Simulation summary

HgIn2GeAs4 [Pmn21] by r2SCAN => cell volume 430.9 Å³, number of atoms in the cell 16
KLaTi2O6 [Amm2] by MACE-MPA-0 (machine-learned potential) => cell volume 245.5 Å³, number of atoms in the cell 20
tetragonal Ga$_5$Nb$_2$ [P4/mbm, #127] by r2SCAN => cell volume 238.3 Å³, number of atoms in the cell 14
rhombohedral Al$_3$CoO$_6$ [R3, #146] by r2SCAN => cell volume (hexagonal axes) 255.3 Å³, number of formula units Z 3, volume per atom 8.510 Å³
monoclinic Pd$_8$Fe$_3$ [C2/m, #12] by HSE06 => cell volume 319.8 Å³, number of formula units Z 2, volume per atom 14.54 Å³
monoclinic Ni$_4$MoNbSi$_6$ [Pm, #6] by PBEsol (remark: doubtful: it relaxed to a cell whose proportions differ from the given one's by over 8%) => cell volume 164.7 Å³, number of formula units Z 1
KAlS2 [Ama2] by LDA => cell volume (16 atoms) 426.9 Å³, volume per atom 26.68 Å³
MgZn2S3 [P3m1] by SevenNet-l3i5 (machine-learned potential) => cell volume (6 atoms) 127.0 Å³
Cs2AlH5 [I4mm] by r2SCAN => cell volume (80 atoms) 1644 Å³
TaRhCuNi3 [R3m] by r2SCAN+rVV10 => cell volume (hexagonal axes) 215.2 Å³, number of formula units Z 3, volume per atom 11.95 Å³
orthorhombic NiPdRhFe [Pmmm, #47] by PBEsol => cell volume (Z = 1) 50.64 Å³
trigonal CdPb$_2$Se$_2$Te [P3m1, #156] by r2SCAN => cell volume 173.5 Å³, number of atoms in the cell 6, volume per atom 28.91 Å³